DFT results

compound & space group & method & remark & result \\
\hline
Fe$_{2}$PtPd & P4/mmm & DFT (PBE) & - & volume of the unit cell 55.67 Å³; number of atoms in the cell 4 \\
Ir2Al9 & P21/c & DFT (r2SCAN) & - & volume of the unit cell (22 atoms) 354.6 Å³ \\
PrNiAs$_{2}$ & I$\bar{4}$m2 & DFT (r2SCAN) & - & volume of the unit cell 159.9 Å³; number of atoms in the cell 8; volume per atom 19.99 Å³ \\
Fe$_{2}$Ni & C2/m & DFT (r2SCAN) & - & volume of the unit cell (12 atoms) 137.8 Å³ \\
Sr$_{2}$Ag$_{2}$HfSe$_{5}$ & C2/m & hybrid DFT (HSE06) & - & volume of the unit cell 507.3 Å³; number of atoms in the cell 20 \\
YGaAlN3 & P1 & PET-OMAD-S (machine-learned potential) & - & volume of the unit cell (Z = 4) 305.4 Å³ \\
WC-type ZrS & - & hybrid DFT (HSE06) & - & volume of the unit cell (Z = 1) 35.13 Å³; volume per atom 17.57 Å³ \\
CoIrHf$_{3}$Si$_{4}$ & Cm & hybrid DFT (HSE06) & - & volume of the unit cell (Z = 2) 280.4 Å³; volume per atom 15.58 Å³ \\
Co$_{2}$Ta$_{9}$Se$_{6}$ & P$\bar{6}$2m & DFT (r2SCAN) & - & volume of the unit cell (Z = 1) 323.5 Å³ \\
MgZn$_{3}$Ge$_{4}$O$_{12}$ & C2 & DFT (PBEsol) & - & volume of the unit cell (40 atoms) 444.9 Å³ \\
B2 CoAl & - & DFT (r2SCAN) & - & volume of the unit cell 22.50 Å³; number of atoms in the cell 2 \\
BaCd$_{3}$Se$_{4}$ & Pm$\bar{3}$m & PET-OMat-S (machine-learned potential) & - & volume of the unit cell 223.6 Å³; number of formula units Z 1 \\
In2Ga2PSb3 & P4mm & DFT (PBEsol) & doubtful: the cells may differ in a second way, such as a distortion that only some of them made, so their differences needn't come from the stated change & volume of the unit cell 198.5 Å³; number of formula units Z 1 \\
AlN & F$\bar{4}$3m & MACE-MPA-0 (machine-learned potential) & - & volume of the unit cell 85.68 Å³; number of formula units Z 4; volume per atom 10.71 Å³ \\
Ti2NiCu & Pmm2 & DFT (r2SCAN) & - & volume of the unit cell (Z = 1) 54.64 Å³ \\
Sc3Ga2Al6Ge & C2/m & DFT (r2SCAN) & - & volume of the unit cell (Z = 2) 406.1 Å³ \\